r2SCAN run on Y2Cu2O2TeSe [P4mm] finished: EFG tensor eigenvalue Vzz for Cu = 1.10 ×10²¹ V/m², (Vxx − Vyy)/Vzz at the Cu site = 0.20, modulus of the copper nuclear quadrupole coupling e²Qq/h = 5.83 MHz, position of the highest-frequency peak in the copper NQR spectrum = 2.93 MHz, EFG tensor eigenvalue Vzz for O = 0.67 ×10²¹ V/m², (Vxx − Vyy)/Vzz at the O site = 0.69
r²SCAN+rVV10 with HSE06 band edges run on monolayer GeSe on Ti3C2Cl2 (remark: this method failed a lab check: a barrier's change between two contacts, against spectra) finished: n-type Schottky barrier = 1.321 eV, p-type Schottky barrier = 0.549 eV
r2SCAN run on Hf2ZrAgN [P4/mmm] finished: ratio of absorption cross-section to particle volume for a small sphere suspended in water at wavelengths of 400 to 700 nm = 13 μm²/μm³, ratio of absorption cross-section to particle volume for a small sphere suspended in water at wavelengths of 700 to 1350 nm = 5.2 μm²/μm³
r²SCAN with spin–orbit coupling run on AlB2-type ZrB2, electrons (remark: The undoped crystal's own electrons and holes change the coefficient by 10 μV/K or more up to 10²¹ per cm³ at 300 K, up to 10²¹ at 600 K and up to 10²¹ at 900 K, and the second set's often at heavier doping and lower temperature too. Those values hang on the overlap, and on giving electrons and holes the same relaxation time. r2SCAN can close a real gap. HSE06 gives these bands no gap) finished: thermopower S with 1e+18 carriers/cm³ at 600 K = -23 uV/K, thermopower S with 1e+19 carriers/cm³ at 600 K = -23 uV/K, thermopower S with 1e+20 carriers/cm³ at 600 K = -22 uV/K, thermopower S with 1e+21 carriers/cm³ at 600 K = -20 uV/K